Computed values

r2SCAN meta-GGA predicts that BaCu2O2 (I41/amd) has a cell volume V of 329.8 Å³ and a number of formula units Z of 4. DFT-LDA gives orthorhombic AgCuNi2Y4Mg2 (Amm2, no. 38) a cell volume V (Z = 2) of 400.8 Å³. DFT (PBE) predicts that Sn2Ge2TeO (P4mm) has a cell volume V of 138.3 Å³, a number of formula units Z of 1 and a volume per atom of 23.06 Å³. MACE-MPA-0 (machine-learned potential) gives cubic Ru6Hf2C (Fm-3m, no. 225) a cell volume V (36 atoms) of 517.4 Å³. LAK predicts that tetragonal ordered ZnS0.5Se0.5 (P-4m2, no. 115) has a cell volume V (4 atoms) of 87.78 Å³ and a volume per atom of 21.94 Å³. r2SCAN meta-GGA predicts that tetragonal Pd6NiTi (P4/mmm, no. 123) has a cell volume V (Z = 1) of 115.8 Å³. GFN1-xTB (tight binding) predicts that cubic Ag3NaI4 (P-43m, no. 215) has a cell volume V (8 atoms) of 295.4 Å³. r2SCAN+rVV10 gives RbTlMgBr6 (P312) a cell volume V (9 atoms) of 316.0 Å³. HSE06+D3 gives C7F5N (Pc) a cell volume V of 345.0 Å³ and a number of atoms in the cell of 26. DFT (PBEsol) gives Ta2CrMoP4 (P3m1) a cell volume V (8 atoms) of 114.5 Å³. MACE-MPA-0 (machine-learned potential) gives orthorhombic NbTaAl2O8 (Cmmm, no. 65) a cell volume V of 255.7 Å³ and a number of formula units Z of 2. DFT (PBEsol) predicts that orthorhombic Co2Mo2TiSi3 (Cmcm, no. 63) has a cell volume V of 411.6 Å³ and a number of formula units Z of 4. DFT (PBE) predicts that tetragonal SiNi6Al (P4/mmm, no. 123) has a cell volume V (8 atoms) of 88.47 Å³ and a volume per atom of 11.06 Å³. DFT (PBEsol) gives hexagonal ZrSc3 (P6_3/mmc, no. 194) a cell volume V of 185.0 Å³ and a number of formula units Z of 2. r2SCAN meta-GGA gives hexagonal Be2Hf (P6/mmm, no. 191) a cell volume V (Z = 1) of 39.18 Å³. MACE-MPA-0 (machine-learned potential) gives monoclinic AlScB2N4 (Pm, no. 6) a cell volume V of 69.78 Å³ and a number of formula units Z of 1. SevenNet-l3i5 (machine-learned potential) gives orthorhombic ordered Hf0.5Zr0.5NbO4 (C222, no. 21) a cell volume V of 339.1 Å³, a number of atoms in the cell of 24 and a volume per atom of 14.13 Å³. HSE06+D3(BJ) predicts that Cu2TeBr6 (R-3) has a cell volume V (hexagonal axes) of 725.8 Å³ and a number of atoms in the cell of 27. SevenNet-l3i5 (machine-learned potential) predicts that orthorhombic Mn2CrSrF8 (Cmmm, no. 65) (remark: not the ground state) has a cell volume V (Z = 2) of 364.4 Å³. r2SCAN meta-GGA predicts that cubic double perovskite OsNiSr2O6 has a cell volume V (Z = 4) of 483.2 Å³. r2SCAN meta-GGA predicts that orthorhombic Ta6Li5Se12 (Pnnm, no. 58) has a cell volume V of 863.0 Å³, a number of atoms in the cell of 46 and a volume per atom of 18.76 Å³. DFT (PBEsol) gives rhombohedral Cd2SeTe (R3m, no. 160) a cell volume V (hexagonal axes) of 370.4 Å³ and a number of formula units Z of 3. r2SCAN meta-GGA predicts that tetragonal ZnPd4Ca2Sb3 (P-4m2, no. 115) has a cell volume V (Z = 1) of 214.2 Å³. r2SCAN+U+rVV10 predicts that monoclinic PuMnTl2Cl8 (P2/m, no. 10) has a cell volume V (Z = 1) of 356.2 Å³. r2SCAN meta-GGA gives monoclinic ZnBaSbTe4 (P2/c, no. 13) a cell volume V (Z = 4) of 1050 Å³. DFT (PBEsol) gives LiAuAt2 (P3m1) a cell volume V of 140.8 Å³ and a number of formula units Z of 1. r2SCAN+rVV10 gives orthorhombic GaYBa2Te5 (Cmc2_1, no. 36) a cell volume V (36 atoms) of 1274 Å³. HSE06 hybrid DFT gives cubic Hg27S26Br (F-43m, no. 216) a cell volume V (216 atoms) of 5698 Å³. DFT (PBEsol) gives Fe2VGe (Fm-3m) a cell volume V (Z = 4) of 181.8 Å³. SCAN+rVV10 predicts that rhombohedral WSSe (R3m, no. 160) has a cell volume V (hexagonal axes, 18 atoms) of 347.2 Å³ and a volume per atom of 19.29 Å³. r2SCAN+rVV10 gives hexagonal VTe2 (vanadium(IV) telluride) (P-6m2, no. 187) a cell volume V of 242.9 Å³ and a number of formula units Z of 3. vdW-DF-C09 gives orthorhombic AlZn2Cu3 (Cmmm, no. 65) a cell volume V of 147.9 Å³ and a number of atoms in the cell of 12.